formula; symmetry; method; heat capacity at constant pressure at 300 K by PBEsol [J/(mol K)]; observed
AlB2-type ZrB2; -; PBEsol, quasi-harmonic to first order, at constant pressure; 48.6; heat capacity = 48.37 J/(mol K) (AlB2 type, 298 K)
orthorhombic MoPt; Pmma; PBEsol, quasi-harmonic to first order, at constant pressure, with the electrons' part, if any; 48.8; -
Hf2ZrSnN; Cmcm; PBEsol, quasi-harmonic to first order, at constant pressure; 115.0; -
trigonal MgV2CN2; P-3m1; PBEsol, quasi-harmonic to first order, at constant pressure, with the electrons' part, if any; 109.8; -
LaHoZn2; Fm-3m; PBEsol, quasi-harmonic to first order, at constant pressure; 102.4; -
Th3P4-type Th3As4; -; PBEsol, quasi-harmonic to first order, at constant pressure, with the electrons' part, if any; 170.8; -
cubic La3Th5; Im-3m; PBEsol, quasi-harmonic to first order, at constant pressure, with the electrons' part, if any; 208.0; -
hexagonal CaPdTl; P-62m; PBEsol, quasi-harmonic to first order, at constant pressure; 76.2; -
cubic In4Sb3Te; P-43m; PBEsol, quasi-harmonic to first order, at constant pressure, with the electrons' part, if any; 196.0; -
rhombohedral SmBN2; R-3m; PBEsol, quasi-harmonic to first order, at constant pressure, with the electrons' part, if any; 70.0; -
AgZn; Pnma; PBEsol, quasi-harmonic to first order, at constant pressure; 51.2; -
monoclinic MgAlSiN3; P21; PBEsol, quasi-harmonic to first order, at constant pressure; 93.6; -
filled skutterudite SrRu4As12; -; PBEsol, quasi-harmonic to first order, at constant pressure, with the electrons' part, if any; 406; -
CrB-type ZrSi; -; PBEsol, quasi-harmonic to first order, at constant pressure; 44.4; -
orthorhombic CsLa2CuTeS3; Cmcm; PBEsol, quasi-harmonic to first order, at constant pressure, with the electrons' part, if any; 195.2; -
Lu4NiGa12; Im-3m; PBEsol, quasi-harmonic to first order, at constant pressure, with the electrons' part, if any; 422; -
ZrMoP; P-62m; PBEsol, quasi-harmonic to first order, at constant pressure; 67.8; -
K2LaClF4; P4/mmm; PBEsol, quasi-harmonic to first order, at constant pressure; 193.6; -
hexagonal antiperovskite Ba3BiN; -; PBEsol, quasi-harmonic to first order, at constant pressure, with the electrons' part, if any; 122.0; -
trigonal Li3DySb2; P-3m1; PBEsol, quasi-harmonic to first order, at constant pressure, with the electrons' part, if any; 139.2; -
Zr3As2; Pnma; PBEsol, quasi-harmonic to first order, at constant pressure, with the electrons' part, if any; 120.0; -
cubic Lu4PdGa12; Im-3m; PBEsol, quasi-harmonic to first order, at constant pressure, with the electrons' part, if any; 422; -
hexagonal La8Ni4Al4I3; P-6m2; PBEsol, quasi-harmonic to first order, at constant pressure; 471; -
BaNb2O6; P-3; PBEsol, quasi-harmonic to first order, at constant pressure, with the electrons' part, if any; 173.7; -